Task: estimate the r2SCAN result for TlPt2S3 (space group P-3m1, no. 164).
Answer: occupied S 3p band centre relative to the VBM -3.60 eV

Q: What does r²SCAN+U give for Sr2Ca2Mn3FeO12 (space group Pm, no. 6)?
A: The m(Fe) is 3.43 μ_B.

Q: What does MACE-MPA-0 (machine-learned potential) give for a (010) slab of SrIrCuO5 (space group C2/c, no. 15) (9.4 Å thin film)?
A: The surface energy σ is 1.07 J m⁻².

Q: What does HSE06 give for V2GaN MAX phase?
A: The density of states within about 0.2 eV of the Fermi energy is 0.537 states/eV per atom.

Task: estimate the r2SCAN result for Na2NbF6 (space group P42/mnm, no. 136).
Answer: net magnetic moment μ 0.11 μ_B/atom

Q: What does r2SCAN give for InGaN2 (space group P-4m2, no. 115) (at 20 gigapascals)?
A: The ΔV/V is -9.348 %.

Q: What does r2SCAN give for Ta3Au2B4 (space group Immm, no. 71)?
A: The mass density is 15.08 g cm⁻³, the cohesive energy per atom is 6.69 eV per atom and the DOS at E_F is 0.33 per eV per atom.

Experimentally, AgBiTe2 (rocksalt (B1), Fm-3m) has a band gap of 0.3 eV.
Task: estimate the evGW@r²SCAN result for silver bismuth telluride (AgBiTe2) (space group R3m, no. 160).
Answer: theoretical E_g^dir 1.170 eV

Task: estimate the r2SCAN result for Al segregated at the SiO2/Si(111) interface on the Si site, abrupt interface model (0.49·10¹⁴ at./cm²) (remark: a nearly equal site gives another shift; includes band bending; an idealized interface; this method failed its lab check).
Answer: upward shift of the SiO2 band edges relative to silicon caused by the dopant 0.53 eV

Task: estimate the HSE06 + SOC result for p-type carriers in CdZnTe2 (space group R3m, no. 160).
Answer: thermoelectric power (TEP) at 600 K with doping of 1e+18 per cubic centimetre 522 μV K⁻¹, thermoelectric power (TEP) at 600 K with doping of 1e+19 per cubic centimetre 330 μV K⁻¹, thermoelectric power (TEP) at 600 K with doping of 1e+20 per cubic centimetre 170 μV K⁻¹ and thermoelectric power (TEP) at 600 K with doping of 1e+21 per cubic centimetre 55 μV K⁻¹

Task: estimate the HSE06 result for La5AsS5 (space group C2/m, no. 12).
Answer: theoretical energy band gap 0.00 eV

Task: estimate the r2SCAN result for V4IrNi3 (space group R-3m) (at 4.5 GPa) (remark: doubtful).
Answer: density of states within about 0.2 eV of the Fermi energy 0.817 states/eV per atom, spin polarisation near the Fermi level -24.08 % and highest spin moment of any atom 1.319 μ_B

Q: What does r²SCAN + SOC give for negative charge carriers (e⁻) in LaAsP4 (space group P21/m, no. 11) (remark: The undoped crystal's own electrons and holes change the coefficient by 10 μV/K or more up to 10¹⁹ per cm³ at 600 K and up to 10²⁰ at 900 K, and the second set's often at heavier doping and lower temperature too. Those values hang on the gap, and on giving electrons and holes the same relaxation time. r2SCAN usually makes a gap too narrow. HSE06 gives these bands a gap of 0.63 eV)?
A: The (PF/τ)_max (600 K, abs(S) ≥ 100 μV/K) is 11 ×10¹⁰ W/(m K² s).

Task: estimate the MACE-MPA-0 (machine-learned potential) result for La2RuGa10 (space group I4/mmm, no. 139).
Answer: min. optical phonon freq. at Γ (imag. as negative) 23.38 1/cm

Task: estimate the r²SCAN+U result for Li3VCl6 (space group C2, no. 5).
Answer: vanadium electric field gradient (V_zz) 7.52 ×10²¹ V/m², vanadium electric field gradient (EFG) asymmetry parameter 0.49, V NQCC (absolute value) 9.46 MHz and highest pure quadrupole resonance frequency of vanadium 1.98 MHz

Q: What does HSE06 give for the V_{B}–Mg_{B} complex in h-boron nitride (space group P63/mmc, no. 194) (remark: Mg_B–v_B(-1) has rearranged away from the named sites; Mg_B–v_B can rearrange into a lower defect; v_B can rearrange into a lower defect)?
A: The association energy for (Mg_{B}–V_{B}) (q = -1) formed from Mg_{B} (q = 0) + V_{B} (q = -1) (energy released on pairing) is 2.94 eV.

Q: What does r2SCAN give for B32 LiGa?
A: The Ga-4s N(E_F) per eV per Ga atom is 0.052 and the Ga-4p N(E_F) per eV per Ga atom is 0.067.

Task: estimate the r2SCAN result for Cu5P (space group Cmmm, no. 65).
Answer: unscreened free-electron (Drude) plasma energy 6.62 eV, lowest of the three principal unscreened plasma energies 6.23 eV, first (lowest) plasmon energy 17.33 eV, plasmonic quality factor −ε_1/ε_2 at 633 nm 0.44, absorptance averaged over the solar spectrum in the opaque limit 33 % and luminous transmittance of a 10 nm thick film 34 %

Q: What does r2SCAN give for TiFe3 (space group Fm-3m, no. 225)?
A: The reflectivity at 450 nm is 55 %, the reflectivity at 550 nm is 53 %, the reflectivity at 633 nm is 51 % and the reflectivity at 650 nm is 51 %.

Task: estimate the r2SCAN result for high-pressure clinoenstatite (MgSiO3) (space group C2/c) (at 300 K).
Answer: third-order anharmonic force in classically sampled thermal configurations as a percent of the harmonic force 13, percent 4-phonon contribution to τ⁻¹ of heat-carrying phonons 6 and percent of lattice heat conduction due to interband phonon tunneling 5

Q: What does r²SCAN+SOC give for a (100) slab of YRu2CP (space group Cmcm, no. 63) (7.5 Å thin film)?
A: The density of states within about 0.2 eV of the Fermi energy is 0.661 states/eV per atom.

Q: What does r2SCAN give for Ba2Sr3Ca5 (space group C2/c, no. 15)?
A: The barium electric field gradient (V_zz) is 3.63 ×10²¹ V/m², the barium electric field gradient (EFG) asymmetry parameter is 0.77, the Ba NQCC (absolute value) is 20.7 MHz and the highest pure quadrupole resonance frequency of barium is 11.3 MHz.

Q: What does LDA give for CuSnBi2 (space group I-42d)?
A: The density of states within about 0.2 eV of the Fermi energy is 0.515 states/eV per atom.

Task: estimate the r²SCAN+rVV10 result for C10H10N2O8 (space group P-1).
Answer: E(VB) − E(VB−1) 0.01 eV